First-principles data

With hybrid DFT (HSE06), we obtain for an oxygen interstitial (O_i) in non-crystalline La40O60 (remark: this method missed its lab check; a learned potential made the glass; only 2 of 4 sites gave a value) a standard deviation over sites of the vertical level above valence band (charge -2 to -1) of 0.01 eV.